Calculated properties

crystal, space group, method, result
orthorhombic Pt₅PdCa₆, "Cmmm, No. 65", r²SCAN, conventional cell volume 501.8 Å³; number of formula units Z 2
ZnC4H4Se2S2, C2, r²SCAN, conventional cell volume 463.0 Å³; number of atoms in the cell 26
orthorhombic AuCa₂N, "Cmcm, No. 63", GGA-PBEsol, cell volume (Z = 4) 308.0 Å³
monoclinic Al₅FeMn₄, "C2/m, No. 12", r²SCAN, cell volume V (20 atoms) 273.8 Å³; volume per atom 13.69 Å³
θ-Al2O3, C2/m, PET-MAD-S 1.6 (machine-learned potential), unit cell volume 187.3 Å³; number of formula units Z 4
hexagonal Ga₉Fe₂Sr, "P6/mmm, No. 191", r²SCAN, cell volume V 207.0 Å³; number of atoms in the cell 12; volume per atom 17.25 Å³
TiTaNb2Ni8, R3m, GGA-PBEsol, cell volume (hexagonal axes) 446.1 Å³; number of atoms in the cell 36; volume per atom 12.39 Å³
Ba2ScOsO6, Cmcm, r²SCAN, unit-cell volume (Z = 4) 544.0 Å³; volume per atom 13.60 Å³
Na5EuO4, P-42m, r²SCAN, volume of the unit cell (Z = 1) 156.4 Å³
D022 Al₃Nb, -, GGA-PBEsol, volume of the conventional unit cell (8 atoms) 125.3 Å³; volume per atom 15.66 Å³
trigonal Ga₂CO, "P3m1, No. 156", GGA-PBE, volume of the conventional unit cell (4 atoms) 51.20 Å³
triclinic Cr₂Cu₃O₈, "P1̄, No. 2", r2SCAN+U, cell volume V 153.4 Å³; number of atoms in the cell 13; volume per atom 11.80 Å³
AlSb, -, GGA-PBE, unit-cell volume 243.2 Å³; number of formula units Z 4
monoclinic GaAl₃AsP₂Bi, "Cm, No. 8", GGA-PBEsol, unit cell volume 375.3 Å³; number of formula units Z 2
monoclinic MnCaF₆, "C2/m, No. 12", HSE06, cell volume V 255.5 Å³; number of atoms in the cell 16
trigonal Cu₃As, "P3̄m1, No. 164", r²SCAN, volume of the conventional unit cell (8 atoms) 110.6 Å³; volume per atom 13.82 Å³